{"compound": "MnPtS4", "space_group": "C2/m, #12", "method": "r2SCAN+rVV10", "Pugh's ratio B/G": 1.54, "longitudinal sound velocity [km s⁻¹]": 3.72, "transverse sound velocity [km s⁻¹]": 2.19, "Debye velocity [km s⁻¹]": 2.43, "Θ_D [K]": 272, "glass limit of κ_lat [W/m-K]": 0.64}
{"compound": "TlIO3 (thallium(I) iodate)", "space_group": "R3m, #160", "system": "valence-band holes", "method": "HSE06+SOC", "Seebeck coefficient S at room temperature and doping concentration 1e+18 cm⁻³ [μV/K]": 532, "Seebeck coefficient S at room temperature and doping concentration 1e+19 cm⁻³ [μV/K]": 334, "Seebeck coefficient S at room temperature and doping concentration 1e+20 cm⁻³ [μV/K]": 148, "Seebeck coefficient S at room temperature and doping concentration 1e+21 cm⁻³ [μV/K]": 68}
{"compound": "KSiO2H", "space_group": "Cmcm, #63", "method": "DFT (PBEsol)", "remark": "doubtful", "lattice constant b [angstrom]": 10.17}
{"compound": "Sc5C", "space_group": "R-3m, #166", "method": "DFT (r2SCAN)", "shear modulus G [GPa]": 38, "Young's modulus [GPa]": 96}